Compound & Symmetry & Theory & Result \\
\hline
tetragonal Bi4 Mg1 Sr2 Zn1 & No. 119 & r2SCAN+rVV10 & energy above the convex hull 10 meV/atom; cohesive energy (E_coh) 2.84 eV/atom; N(EF) 0.18 per eV per atom; γ_bare 3.36 mJ/(mol K²); ρ_calc 7.53 g/cm³; energy of formation including the spin-orbit interaction -0.627 eV/atom \\
tetragonal Co1 Mn1 Pd6 & No. 123 & r2SCAN & energy above the convex hull 22 meV/atom; cohesive energy (E_coh) 4.25 eV/atom; N(EF) 0.82 per eV per atom; γ_bare 15.44 mJ/(mol K²); ρ_calc 10.76 g/cm³ \\